When CaScNi2As2 (P63/mmc, no. 194) is calculated with r²SCAN, the field gradient Vzz (Ca) is -0.55 ×10²¹ V/m², the field gradient's asymmetry (Ca) is 0.00, the quadrupole coupling size (Ca) is 0.541 MHz, the highest NQR line (Ca) is 0.116 MHz, the field gradient Vzz (Sc) is 1.89 ×10²¹ V/m² and the field gradient's asymmetry (Sc) is 0.00.
When GeTe2 (germanium ditelluride) (P21/c, no. 14) is calculated with r2SCAN+D3(BJ), the lowest optical phonon at the zone centre (negative if imaginary) is 25.49 cm⁻¹.
When Ti2Nb7WSe16 (P-6m2, no. 187) is calculated with r2SCAN+rVV10 (remark: the magnetic order is undecided), the largest atomic moment is 0.74 μB, the magnetisation is 0.03 T, the size of the spin polarisation at Fermi level is 38 % and the lead of parallel spins over the best other order is 3 meV per magnetic atom.
We ran r²SCAN on Zr8N7 (C2/m, no. 12) and found that its lattice constant a is 11.24 Å, its lattice constant b is 6.499 Å and its lattice constant c is 5.618 Å.
When CdCr2O4 (Fd-3m) is measured, a = 8.567 Å (spinel). When spinel cadmium chromite is calculated with vdW-DF-cx, the lattice constant a is 8.582 Å.
When Fd-3m SrPd2(100) on P63mc InN(10-10) is calculated with r2SCAN+rVV10 (remark: this method failed a lab check: work of separation), the work of separation is 2.32 J/m².
When a (10-10)-oriented surface of KCrS2 (potassium chromium disulfide) (P-3m1, no. 164) (9.3 Å film) is calculated with SCAN+rVV10 (remark: doubtful: it includes the strain energy of another functional's geometry), the surface energy is 0.65 J/m2.
When YReBeB3 (Pbam) is calculated with HSE06, the computed band gap is 0.00 eV.
We ran r²SCAN on TaPt9In2 (P4/mmm, no. 123) and found that its states at Fermi level with spin-orbit coupling is 0.43 per eV per atom.
We ran r²SCAN on LiMo2Ga3 (P4132, no. 213) and found that its volume is 13.7 Å³/atom.
We ran r2SCAN+rVV10 on La2AsBr2 (P-3m1, no. 164) and found that its states at the Fermi level per eV per atom of its element (La 5d) is 0.66, its states at the Fermi level per eV per atom of its element (La 4f) is 0.099, its states at the Fermi level per eV per atom of its element (As 4s) is 0.00, its states at the Fermi level per eV per atom of its element (As 4p) is 0.045 and its states at the Fermi level per eV per atom of its element (Br 4p) is 0.039.
We ran r²SCAN on a N–Ni defect pair (N_Si–Ni_i) in diamond cubic silicon (Fd-3m, no. 227) (remark: the host may rearrange around N_Si–Ni_i(0)) and found that its binding energy (positive if they attract) (N_Si(0) + Ni_i(0) → N_Si–Ni_i(0)) is 0.57 eV.
When As substituting for Si at the TiC(111)/4H-SiC(000-1) interface (3.05×10¹⁴ per cm²) is calculated with HSE06 (remark: a nearly equal site gives another shift; the reference site may not be converged; an idealized interface; the same calculation in r2SCAN failed its lab check on Si and Ge), the segregation energy (from the interior of 4H-SiC) is -0.12 eV.
We ran an optimally tuned hybrid (PBE-based, with a spin-orbit correction) on perovskite calcium zirconium sulfide and found that its computed excess of the least direct gap over the band gap, by the optimally tuned hybrid is 0.00 eV.
When Cu3OF5 (P1) is calculated with r²SCAN, the mean Bader charge (Cu) is 1.47 e, the mean Bader charge (O) is -0.92 e and the mean Bader charge (F) is -0.70 e.
We ran PBEsol on CrMnIrNi (Pmmm) (remark: not the ground state; doubtful) and found that its volume is 11.5 Å³/atom.
When Ta2Cr2C3 (R-3m, no. 166) is calculated with r²SCAN, the density is 10.63 g/cm³, the energy above competing phases is 29 meV/atom, the cohesive energy is 6.90 eV/atom and the states at Fermi level is 0.24 per eV per atom.
When PrLuO3 (Pnma) is calculated with r²SCAN, the electrons per atom (filled shells, Pr 5d) is 1.2, the band centre from the valence band top (filled shells, Pr 5d) is -2.37 eV, the electrons per atom (filled shells, Lu 5d) is 1.2, the band centre from the valence band top (filled shells, Lu 5d) is -2.49 eV, the electrons per atom (filled shells, Lu 4f) is 14 and the band centre from the valence band top (filled shells, Lu 4f) is -1.39 eV.
When NaLiGe2F6 (C2/c, no. 15) is calculated with r²SCAN, the quadrupole coupling size (Li) is 0.075 MHz, the highest NQR line (Li) is 0.042 MHz, the field gradient Vzz (Ge) is -17.9 ×10²¹ V/m², the field gradient's asymmetry (Ge) is 0.21, the quadrupole coupling size (Ge) is 85.0 MHz and the highest NQR line (Ge) is 14.1 MHz.
We ran r2SCAN with HSE06 band edges on the GaN(0001)–Ge3N4 interface (remark: doubtful; this method missed its lab check) and found that its hole barrier is -0.55 eV.
We ran r²SCAN on Sr5In2 (Ibam, no. 72) and found that its volume is 40.4 Å³/atom.
We ran r2SCAN+rVV10 on C4H8N2O6U (C2/c) and found that its bulk modulus is 22 GPa.
When magnesite (magnesium carbonate) is calculated with HSE06, the computed least direct gap is 7.69 eV and the computed band gap with spin-orbit coupling is 7.16 eV.
We ran r2SCAN+rVV10 on YB (Cmcm, no. 63) and found that its shear modulus is 51.5 GPa, its Young's modulus is 125 GPa, its Poisson ratio is 0.21, its density is 4.53 g/cm³, its hydrostatic bulk modulus is 69.2 GPa and its universal anisotropy index is 1.3.
When cubic YAg(111) on a hexagonal WB2(0001) substrate is calculated with r2SCAN+rVV10, the work of separation is 3.02 J/m², the shortest distance across is 2.55 Å and the contact potential is -3.06 eV.
When LaY4Al (P4/mmm) is calculated with r²SCAN, the electrons per atom (filled shells, La 5d) is 2.5, the band centre from the Fermi level (filled shells, La 5d) is -0.99 eV, the electrons per atom (filled shells, La 4f) is 0.1, the band centre from the Fermi level (filled shells, La 4f) is -0.63 eV, the electrons per atom (filled shells, Y 4d) is 2.0 and the band centre from the Fermi level (filled shells, Y 4d) is -1.10 eV.
When Sr3YGaN4 (P21/m) (no spin) is calculated with r²SCAN, the volume is 18.2 Å³/atom.
We ran r²SCAN on KCoTiS3 (P21/m, no. 11) and found that its electrons per atom (filled shells, S 3p) is 4.8 and its band centre from the valence band top (filled shells, S 3p) is -3.62 eV.
We ran PBEsol on Ti3Sn (Pm-3n) and found that its computed band gap is 0.00 eV.
When electron self-trapping in alphaII-vanadyl phosphate is calculated with r2SCAN+rVV10, the trapping energy is 0.54 eV, the level below conduction band is 1.24 eV, the distortion energy is 0.70 eV and the hopping barrier is 0.24 eV.
We ran HSE06 on AuCrSnS3 (Cmcm, no. 63) and found that its computed least direct gap is 1.40 eV and its computed band gap with spin-orbit coupling is 0.81 eV.
We ran r2SCAN+U on Ca3Ge3Mo2O12 (Ia-3d) and found that its highest phonon frequency is 816 cm-1, its mean phonon frequency is 376 cm-1, its Debye temperature of the mean phonon frequency is 720 K, its widest phonon gap is 113 cm-1, its zero point energy is 69.8 meV/atom and its isochoric specific heat at 298 K is 0.518 J/(g K).